Simulation summary

Compound & Space group & Case & Theory & Remark & Result \\
\hline
Rh2PdPt3 & P4/mmm & - & DFT (r2SCAN) & - & energy above the ground-state hull 2 meV per atom; cohesive energy E_c 5.37 eV/atom; DOS(E_F) 1.40 per eV per atom; unrenormalised electronic heat capacity coefficient 19.86 mJ/(mol K²); D_calc 16.84 g/cm³; ΔH_f (incl. SOC) -0.038 eV/atom \\
rhombohedral Sr2LaIrO6 & R-3 & - & DFT (r2SCAN) & - & energy above the ground-state hull 40 meV per atom; cohesive energy E_c 5.67 eV/atom; DOS(E_F) 0.17 per eV per atom; unrenormalised electronic heat capacity coefficient 4.0 mJ/(mol K²); D_calc 6.75 g/cm³; ΔH_f (incl. SOC) -2.514 eV/atom \\
V3N & P6322 & on the lattice of W3N & PBEsol+DMFT & - & Sommerfeld coefficient 14.064 mJ/(mol K²) \\
monoclinic SrGe3S4 & Pm & - & DFT (r2SCAN) & - & molar heat capacity at constant volume at 50 K 60.8 J/(mol K); molar heat capacity at constant volume at 100 K 123.2 J/(mol K); molar heat capacity at constant volume at 200 K 172.0 J/(mol K); molar heat capacity at constant volume at 298 K 186.4 J/(mol K); molar heat capacity at constant volume at 600 K 196.0 J/(mol K); molar heat capacity at constant volume at 1000 K 198.4 J/(mol K) \\
monoclinic Ru2PtAl3 & P2/m & - & PBEsol+DMFT & - & Sommerfeld coefficient 3.198 mJ/(mol K²) \\
monoclinic Y4Cu2Ga5 & P2/m & - & DFT (r2SCAN) & - & energy above the ground-state hull 172 meV per atom; cohesive energy E_c 3.99 eV/atom; DOS(E_F) 0.65 per eV per atom; unrenormalised electronic heat capacity coefficient 16.8 mJ/(mol K²); D_calc 6.08 g/cm³ \\
orthorhombic Pt6Ni5P & Immm & (0 1 0) facet, 10.4 Å thick film & PBEsol+DMFT & - & Sommerfeld coefficient 116.99 mJ/(mol K²) \\
cubic MnCo & Pm-3m & - & DFT (r2SCAN) & - & energy above the ground-state hull 71 meV per atom; cohesive energy E_c 4.10 eV/atom; DOS(E_F) 0.74 per eV per atom; unrenormalised electronic heat capacity coefficient 3.50 mJ/(mol K²); D_calc 8.24 g/cm³ \\
tetragonal Co2Ni2GePb & P4mm & - & PBEsol+DMFT & - & Sommerfeld coefficient 34.236 mJ/(mol K²) \\
Ge3SnO8 & C2/m & - & DFT (PBEsol) & - & min. optical phonon freq. at Γ (imag. as negative) 134.2 cm^-1; average linear CTE at room temperature 5.374 ppm/°C; mean Gruneisen parameter ⟨γ⟩ (300 K) 1.159; C_P(T = 300 K) 215.2 J/(mol K); absolute entropy at 298.15 K 184.1 J/(mol K) \\
tetragonal Co2NiGe & P4/mmm & - & DFT (r2SCAN) & - & energy above the ground-state hull 57 meV per atom; cohesive energy E_c 4.57 eV/atom; DOS(E_F) 0.34 per eV per atom; unrenormalised electronic heat capacity coefficient 3.24 mJ/(mol K²); D_calc 9.08 g/cm³ \\
cubic ordered Mg0.25Hg0.75Te & P-43m & - & DFT (r2SCAN) & - & mean Gruneisen parameter ⟨γ⟩ (300 K) 0.640; C_P(T = 300 K) 48.70 J/(mol K); absolute entropy at 298.15 K 100.28 J/(mol K) \\
hexagonal TbRhSn & P-62m & - & r2SCAN, harmonic & - & edge wavenumber ratio ν_high/ν_low for the first gap in the r2SCAN lattice vibration spectrum (1 in the absence of a gap) 1.06; ZPVE (r²SCAN) 21.4 meV per atom; DFT (r2SCAN) vibrational entropy at T = 298 K 124.2 J/(mol K) \\
tetragonal Ti4CoCu8Al3 & P4/mmm & (001) in-plane biaxial strain of -1.6% & PBEsol+DMFT & - & Sommerfeld coefficient 58.34 mJ/(mol K²) \\
monoclinic KTlSn & C2/m & - & DFT (r2SCAN) & - & energy above the ground-state hull 3 meV per atom; cohesive energy E_c 2.31 eV/atom; DOS(E_F) 0.20 per eV per atom; unrenormalised electronic heat capacity coefficient 1.41 mJ/(mol K²); D_calc 6.03 g/cm³; ΔH_f (incl. SOC) -0.264 eV/atom \\
orthorhombic Sr2CuGeSi2 & Fmmm & - & DFT (r2SCAN) & - & energy above the ground-state hull 0.0 meV per atom; cohesive energy E_c 4.02 eV/atom; DOS(E_F) 0.12 per eV per atom; unrenormalised electronic heat capacity coefficient 1.74 mJ/(mol K²); D_calc 4.42 g/cm³ \\
tetragonal iron digermanide (FeGe2) & I4/mcm & +1.5% axial strain in the [001] direction & PBEsol+DMFT & - & Sommerfeld coefficient 30.78 mJ/(mol K²) \\
orthorhombic MgCoSnO4 & Imma & - & r2SCAN+U & - & molar heat capacity at constant volume at 50 K 13.3 J/(mol K); molar heat capacity at constant volume at 100 K 45.5 J/(mol K); molar heat capacity at constant volume at 200 K 102.9 J/(mol K); molar heat capacity at constant volume at 298 K 133.0 J/(mol K); molar heat capacity at constant volume at 600 K 162.4 J/(mol K); molar heat capacity at constant volume at 1000 K 170.1 J/(mol K) \\
trigonal K3Ag2NiCl9 & P-3m1 & - & r2SCAN+U+rVV10 & - & energy above the ground-state hull 35 meV per atom; DOS(E_F) 0.25 per eV per atom; unrenormalised electronic heat capacity coefficient 8.7 mJ/(mol K²); D_calc 3.24 g/cm³ \\
cubic PdCuZnIn & F-43m & - & DFT (r2SCAN) & - & energy above the ground-state hull 94 meV per atom; cohesive energy E_c 3.24 eV/atom; DOS(E_F) 0.26 per eV per atom; unrenormalised electronic heat capacity coefficient 2.48 mJ/(mol K²); D_calc 9.56 g/cm³ \\
non-crystalline Ti0.73Pb0.27O1.73 & - & - & r2SCAN+rVV10 & a learned potential made the glass & phonon entropy at room temperature 2.54 k_B per atom; ZPE 67.3 meV per atom \\
orthorhombic ScSn2 & Cmcm & - & DFT (r2SCAN) & - & energy above the ground-state hull 0.0 meV per atom; cohesive energy E_c 3.99 eV/atom; DOS(E_F) 0.42 per eV per atom; unrenormalised electronic heat capacity coefficient 2.94 mJ/(mol K²); D_calc 6.62 g/cm³; ΔH_f (incl. SOC) -0.472 eV/atom \\
CuAu-ordered CuAlSe2 & P-4m2 & - & r2SCAN, harmonic, at constant volume & - & harmonic heat capacity at 298 K by r2SCAN 91.6 J/(mol K) \\
orthorhombic ordered In0.25Ga0.25Al0.5Sb & Amm2 & - & DFT (PBEsol) & - & min. optical phonon freq. at Γ (imag. as negative) 30.76 cm^-1; average linear CTE at room temperature 5.066 ppm/°C; mean Gruneisen parameter ⟨γ⟩ (300 K) 0.596; C_P(T = 300 K) 46.96 J/(mol K); absolute entropy at 298.15 K 74.52 J/(mol K) \\
cubic TaW2Cu & Fm-3m & - & PBEsol+DMFT & - & Sommerfeld coefficient 6.932 mJ/(mol K²) \\
K2Ag3Br8 & C2/m & - & r2SCAN+rVV10 & - & energy above the ground-state hull 67 meV per atom; cohesive energy E_c 2.57 eV/atom; DOS(E_F) 0.48 per eV per atom; unrenormalised electronic heat capacity coefficient 14.7 mJ/(mol K²); D_calc 4.16 g/cm³ \\
trigonal PdCrIrO6 & P-31c & - & DFT (r2SCAN) & - & energy above the ground-state hull 80 meV per atom; cohesive energy E_c 4.66 eV/atom; DOS(E_F) 0.27 per eV per atom; unrenormalised electronic heat capacity coefficient 5.67 mJ/(mol K²); D_calc 8.06 g/cm³; ΔH_f (incl. SOC) -1.144 eV/atom \\
trigonal Rh2PtIn3 & P-3m1 & - & DFT (r2SCAN) & - & energy above the ground-state hull 71 meV per atom; cohesive energy E_c 4.44 eV/atom; DOS(E_F) 0.50 per eV per atom; unrenormalised electronic heat capacity coefficient 7.02 mJ/(mol K²); D_calc 12.23 g/cm³; ΔH_f (incl. SOC) -0.467 eV/atom \\
monoclinic Ni4Au3In3 & P2/m & - & PBEsol+DMFT & - & Sommerfeld coefficient 16.57 mJ/(mol K²) \\
orthorhombic LaIn4 & Imma & - & DFT (r2SCAN) & - & energy above the ground-state hull 6 meV per atom; cohesive energy E_c 3.18 eV/atom; DOS(E_F) 0.43 per eV per atom; unrenormalised electronic heat capacity coefficient 5.10 mJ/(mol K²); D_calc 7.43 g/cm³ \\
orthorhombic RbNaPdSb2 & Cmcm & - & r2SCAN+rVV10 & - & energy above the ground-state hull 48 meV per atom; cohesive energy E_c 2.90 eV/atom; DOS(E_F) 0.21 per eV per atom; unrenormalised electronic heat capacity coefficient 2.50 mJ/(mol K²); D_calc 5.05 g/cm³; ΔH_f (incl. SOC) -0.496 eV/atom \\
orthorhombic MnFe2B4 & Immm & - & r2SCAN+DMFT at 600 K with a fixed double counting & - & relative DMFT spectral weight of the magnetic ions at the poorer gap edge (taken as 0 for no gap or a gap set by a wide band) 0.00 %; electronic heat capacity coefficient by DMFT 69.37 mJ/(mol K²) \\